Simulation summary

r2SCAN gives Na6ZnO4 (space group P6_3mc, #186) a cell volume V (22 atoms) of 285.1 Å³.
PBEsol predicts that NaLi2CrF6 (space group R-3, #148) has a volume of the unit cell (hexagonal axes, Z = 3) of 332.4 Å³ and a volume per atom of 11.08 Å³.
r2SCAN+D3(BJ) predicts that alpha-SnO has a conventional cell volume of 68.94 Å³ and a number of formula units Z of 2.
HSE06 gives LuAlO3 (space group R-3c) a unit cell volume (hexagonal axes, 30 atoms) of 296.4 Å³.
r2SCAN gives Th4Ge3N2 (space group C2/m, #12) a conventional cell volume (18 atoms) of 433.8 Å³.
r2SCAN+U gives Bi2CoO6 (space group P4_2/mnm, #136) a unit cell volume (18 atoms) of 229.3 Å³.
PBEsol predicts that RbInTe (space group Cmcm) has a volume of the unit cell (12 atoms) of 457.0 Å³ and a volume per atom of 38.08 Å³.
PBEsol, at 300 K with vibrations, on the crystal relaxed again in that predicts that sperrylite (PtAs2) has a conventional cell volume of 215.5 Å³, a number of atoms in the cell of 12 and a volume per atom of 17.96 Å³.
r2SCAN+rVV10 predicts that AlPSe3S (space group P1, #1) has a conventional cell volume (6 atoms) of 149.6 Å³.
r2SCAN predicts that MgBeSiO4 (space group Pnma, #62) has a unit cell volume of 272.7 Å³, a number of formula units Z of 4 and a volume per atom of 9.740 Å³.
r2SCAN+rVV10 predicts that SrCuInSe3 (space group P2_1/m, #11) has a unit cell volume (Z = 2) of 290.3 Å³.
PBE predicts that ScFeH7 (space group R3m) has a volume of the unit cell (hexagonal axes, Z = 3) of 190.6 Å³ and a volume per atom of 7.060 Å³.
MACE-MPA-0 (machine-learned potential) gives CsLaTe2O8 (space group P-3m1) a unit cell volume (Z = 1) of 292.9 Å³.
r2SCAN+rVV10 predicts that BiO (space group R-3m, #166) has a cell volume V (hexagonal axes) of 263.5 Å³, a number of atoms in the cell of 12 and a volume per atom of 21.96 Å³.
r2SCAN gives HfCo2Sn2 (space group Pmmn) a unit-cell volume of 174.2 Å³ and a number of formula units Z of 2.
SOGGA gives CuAlCl4 (space group I-4, #82) a cell volume (Z = 2) of 290.0 Å³.